crystal & space group & functional & result \\
\hline
W$_3$CP$_2$ & R32, No. 155 & PBE & volume of the unit cell (hexagonal axes) 240.8 Å³; number of formula units Z 3 \\
Ge2O3Br2 & R-3 & r²SCAN+D4 & unit-cell volume (hexagonal axes, Z = 12) 1970 Å³ \\
MgSnO2 & P-6m2 & PBE & cell volume V 65.71 Å³; number of formula units Z 1; volume per atom 16.43 Å³ \\
K2GeF6 & Fm-3m & MS-B86bl & unit-cell volume 631.1 Å³; number of atoms in the cell 36 \\
YScNb3C4 & Cm & r2SCAN & unit cell volume (Z = 2) 244.4 Å³ \\
RbK2InP2 & Ibam, No. 72 & r²SCAN+rVV10 & volume of the conventional unit cell (Z = 4) 776.9 Å³ \\
Li$_2$Ba$_6$Cd$_2$S$_9$ & P3m1, No. 156 & PBEsol & unit cell volume 524.6 Å³; number of atoms in the cell 19; volume per atom 27.61 Å³ \\
Cd$_4$S$_2$SeTe & R3m, No. 160 & Stillinger-Weber (force field) & unit cell volume (hexagonal axes) 662.8 Å³; number of atoms in the cell 24 \\
Ho$_4$Ni$_{11}$In$_{20}$ & C2/m, No. 12 & r2SCAN & unit cell volume (70 atoms) 1309 Å³; volume per atom 18.70 Å³ \\
Mg$_2$AsN$_3$ & Cmc2$_1$, No. 36 & r2SCAN & unit-cell volume (24 atoms) 287.3 Å³ \\
SrHfBr$_2$ & P$\bar{3}$m1, No. 164 & PET-MAD-S 1.6 (machine-learned potential) & unit-cell volume (Z = 1) 99.13 Å³ \\
MnPS3 & C2/m & HSEsol & volume of the conventional unit cell (Z = 4) 420.8 Å³ \\